{"formula": "orthorhombic V₁₂Sn₃Sb", "sg": "Pmmm, orthorhombic", "xc": "r2SCAN meta-GGA", "density of states at the Fermi energy including spin-orbit interaction [per eV per atom]": 0.61}
{"formula": "Ba2Pd3AuSb4", "sg": "P-4m2", "xc": "r2SCAN+rVV10", "calculated band gap Eg [eV]": 0.00}
{"formula": "trigonal SrGe₄O₉", "sg": "P321, trigonal", "xc": "r2SCAN meta-GGA", "hydrostatic pressure coefficient of the energy gap [meV/GPa]": 60.5, "calculated volume deformation potential of the band gap aV [eV]": -5.97, "calculated logarithmic volume derivative of the minimum direct bandgap [eV]": -6.14, "inverse volume compressibility [GPa]": 98.8}
{"formula": "TiNb3C2P2", "sg": "P3m1", "case": "(11-20) surface, 8.1 Å film", "xc": "HSE12s", "remark": "doubtful: it includes the strain energy of another functional's geometry", "surface energy per unit area [J m-2]": 2.78}
{"formula": "tetragonal Ti₄RhCu", "sg": "P4/mmm, tetragonal", "xc": "r2SCAN meta-GGA", "elastic constant C11 [GPa]": 262, "elastic constant C12 [GPa]": 91.1, "elastic constant C13 [GPa]": 118, "elastic constant C33 [GPa]": 188, "elastic constant C44 [GPa]": 92.4, "elastic constant C66 [GPa]": 56.1}
{"formula": "K4SnSe4", "sg": "Pnma", "xc": "r2SCAN+rVV10", "E_above_hull [meV atom⁻¹]": 0.0, "atomisation energy per atom [eV per atom]": 3.20, "density [g cm⁻³]": 3.21, "spin-orbit-corrected formation energy per atom [eV per atom]": -1.204, "experiment": "K4SnSe4 (orthorhombic): density = 3.13 g/cm³ (single crystal, calculated from X-ray cell)"}
{"formula": "rhombohedral Na₂TlAgCl₆", "sg": "R3, rhombohedral", "xc": "r2SCAN+rVV10", "m* of holes parallel to the (001) plane [mₑ]": 2.7, "hole effective mass along the c axis [mₑ]": 1.6}
{"formula": "orthorhombic SrMgGe", "sg": "Pnma, orthorhombic", "case": "at T = 300 K", "xc": "r2SCAN meta-GGA", "median mean free path of heat carriers [nm]": 24, "median group velocity of heat-carrying phonons [km/s]": 2.6, "median relaxation time of heat-carrying phonons [ps]": 9.3}
{"formula": "perovskite YTiO3", "sg": "Pnma", "xc": "r2SCAN+U shifted to the HSE06 gap", "refractive index for 589 nm light polarised parallel to the a-axis": 2.50, "nb(589 nm)": 2.27, "RI at 589 nm (along c)": 2.51}
{"formula": "Ta4GaC3", "sg": "P63/mmc", "xc": "r2SCAN meta-GGA", "unscreened plasma energy of the conduction electrons [eV]": 4.01, "lowest unscreened intraband plasma energy over electric-field directions [eV]": 3.51, "lowest plasmon energy [eV]": 22.52, "αs (opaque sample) [%]": 44, "luminous transmittance of a 10 nm thick film [%]": 13, "spectral extent of optical hyperbolicity [eV]": 0.00}
{"formula": "tetragonal ScRh₄PdGa₂", "sg": "P4/mmm, tetragonal", "xc": "r2SCAN meta-GGA", "imaginary dielectric function ε2 (interband only) at 0.5 eV": 45, "imaginary dielectric function ε2 (interband only) at 0.75 eV": 36, "imaginary dielectric function ε2 (interband only) at 1 eV": 40, "imaginary dielectric function ε2 (interband only) at 1.25 eV": 34, "imaginary dielectric function ε2 (interband only) at 1.5 eV": 30, "imaginary dielectric function ε2 (interband only) at 2 eV": 24}
{"formula": "hexagonal PuCl₃", "sg": "P6₃/m, hexagonal", "xc": "r2SCAN meta-GGA", "absolute local spin moment on Pu including SOC [μB]": 4.63, "total spin magnetic moment with spin-orbit coupling [μB per formula unit]": 4.85}
{"formula": "tetragonal La₅CuIn₄", "sg": "P4/mmm, tetragonal", "xc": "r2SCAN meta-GGA", "maximum ρλ over the transport axes [×10⁻¹⁶ Ω m²]": 29.3, "transport spin polarisation [%]": -5}
{"formula": "tetragonal VWCo₂Sb₂", "sg": "P4̄m2, tetragonal", "xc": "TM", "average volume per atom [A^3/atom]": 16.5}
{"formula": "orthorhombic Rb₂PdO₂", "sg": "Immm, orthorhombic", "xc": "r2SCAN meta-GGA", "density [g cm⁻³]": 5.74, "decomposition energy (negative if stable) [meV atom⁻¹]": -51, "atomisation energy per atom [eV per atom]": 3.37}
{"formula": "hexagonal CsGdS₂", "sg": "P6₃/mmc, hexagonal", "case": "at T = 600 K", "xc": "r2SCAN+rVV10", "frequency ω at which the normalized cumulative κL reaches 50% [cm^-1]": 50, "frequency ω at which the normalized cumulative κL reaches 90% [cm^-1]": 106}
{"formula": "VHf3S4Te4", "sg": "P3m1", "xc": "DFT (PBEsol)", "electronic density of states near the Fermi level (within about 0.4 eV) [states/eV per atom]": 0.419, "spin polarization P close to the Fermi level [%]": 30.67, "largest local spin magnetic moment μ_spin [μB]": 1.242}
{"formula": "Dy2O2S", "sg": "P-3m1", "case": "at 300 K", "xc": "r2SCAN meta-GGA", "lattice thermal conductivity (κl) along [100] [W/mK]": 18, "lattice contribution to the b-axis thermal conductivity [W/mK]": 18, "c-axis phonon thermal conductivity kph [W/mK]": 12}
{"formula": "hexagonal CaMg₁₅", "sg": "P6̄m2, hexagonal", "xc": "r2SCAN meta-GGA", "spectral extent of optical hyperbolicity [eV]": 0.00, "absorptive part ε2 of the interband dielectric function averaged from 800 to 2500 nm": 71}
{"formula": "wurtzite GaN", "case": "Moᵢ migration, +3 charge state, unpaired electrons: 3", "xc": "RPA+ on HSE06's orbitals", "remark": "If the spin changes on the way, to 1 unpaired electrons, the barrier in r2SCAN could be as low as 1.70 eV; If the spin changes on the way, to 1 unpaired electrons, the barrier in HSE06 could be as low as 1.93 eV; this method missed its lab check", "migration energy within the (0 0 1) plane [eV]": 2.14}
{"formula": "orthorhombic MnFe₁₄Al", "sg": "Cmmm, orthorhombic", "xc": "r2SCAN meta-GGA", "G [GPa]": 62}
{"formula": "monoclinic Na₄H₄TeSSe₂", "sg": "Cm, monoclinic", "xc": "PET-OMat-S+D3(BJ) (machine-learned potential)", "min. optical phonon freq. at Γ (imag. as negative) [cm^-1]": 44.38}
{"formula": "hexagonal Ti₃Cu₄SiGe", "sg": "P6̄2m, hexagonal", "xc": "OFR2", "electronic density of states near the Fermi level (within about 0.4 eV) [states/eV per atom]": 0.524}
{"formula": "trigonal LaCoPoO₆", "sg": "P312, trigonal", "case": "under biaxial strain of +4.5% in the (0001) plane", "xc": "HISS", "calculated band gap Eg [eV]": 3.06}